First-principles data

Ta3W2V (P4/mmm) was studied in HSE06 hybrid DFT, where its unit cell volume (Z = 1) equals 98.83 Å³ and its volume per atom equals 16.47 Å³. Zr4V2CN5 (P3m1) was studied in PET-OMAD-S (machine-learned potential), where its volume of the unit cell equals 128.9 Å³, its number of formula units Z equals 1 and its volume per atom equals 10.74 Å³. SnMoHf (I4mm, #107) was studied in HSE06 hybrid DFT, where its unit cell volume equals 114.5 Å³ and its number of formula units Z equals 2. CdNiBa2 (R3m, #160) was studied in HSE06 hybrid DFT, where its cell volume V (hexagonal axes) equals 478.8 Å³ and its number of atoms in the cell equals 12. ZrMn3Rb4O2F10 (P4/mmm, #123) was studied in r2SCAN+rVV10, where its conventional cell volume (20 atoms) equals 297.4 Å³. Within DFT (PBEsol), NdMnGe (P4/nmm) (remark: not the ground state) is found to have a cell volume V (6 atoms) of 114.1 Å³. Within PET-OMat-S (machine-learned potential), RuCoPt2Si4 (Pm, #6) is found to have a unit-cell volume of 112.4 Å³ and a number of atoms in the cell of 8. Within DFT (PBE), SnHfPb2O6 (Pmm2, #25) is found to have a cell volume (10 atoms) of 143.9 Å³. ZnSrBaSeO6 (F-43m, #216) was studied in HSE06 hybrid DFT, where its cell volume (Z = 4) equals 485.5 Å³. Within DFT-LDA, CrS2 (P-3m1) is found to have a unit cell volume of 46.98 Å³, a number of formula units Z of 1 and a volume per atom of 15.66 Å³. Within AM05, MgAs2O6 (P-31m, #162) is found to have a cell volume V (Z = 1) of 91.25 Å³. Within r2SCAN meta-GGA, Mo2Th (Fd-3m, #227) is found to have a unit cell volume (24 atoms) of 495.6 Å³ and a volume per atom of 20.65 Å³. Ni6TeO8 (Fm-3m) was studied in r2SCAN+U, where its cell volume V equals 621.0 Å³ and its number of formula units Z equals 4. Within r2SCAN+D3(BJ)-ATM, RbF2 (I4/mmm, #139) is found to have a cell volume of 110.8 Å³, a number of atoms in the cell of 6 and a volume per atom of 18.46 Å³. CsNbB2O6 (Pmn21) was studied in HSE06 hybrid DFT, where its volume of the conventional unit cell equals 298.0 Å³, its number of atoms in the cell equals 20 and its volume per atom equals 14.90 Å³. Within HSE06 hybrid DFT, NbAu4 (R-3m) is found to have a cell volume (hexagonal axes) of 263.1 Å³ and a number of formula units Z of 3. Within DFT-LDA, Al2CaGe2 (P-3m1, #164) is found to have a unit cell volume (5 atoms) of 102.5 Å³. ScCu3O6 (Cmmm, #65) was studied in HSE06 hybrid DFT, where its unit cell volume equals 201.4 Å³ and its number of formula units Z equals 2. Within r2SCAN+rVV10, SrYO (C2/m) is found to have a volume of the conventional unit cell (Z = 8) of 777.6 Å³. Within PET-OMAD-S (machine-learned potential), Sr2PtAuAl12 (I4/mmm) is found to have a cell volume V (Z = 2) of 640.0 Å³. fcc Sb (Fm-3m, #225) was studied in DFT-LDA, where its conventional cell volume equals 105.5 Å³ and its number of atoms in the cell equals 4. Within r2SCAN+rVV10, rhombohedral CsGeBr3 (R3m, #160) is found to have a unit cell volume (hexagonal axes) of 522.4 Å³ and a number of formula units Z of 3. Within DFT (PBE), ReTi (Cmmm, #65) is found to have a unit-cell volume of 61.00 Å³ and a number of formula units Z of 2. AgNa3S2 (Ibam, #72) was studied in r2SCAN meta-GGA, where its unit cell volume (Z = 4) equals 553.0 Å³ and its volume per atom equals 23.04 Å³.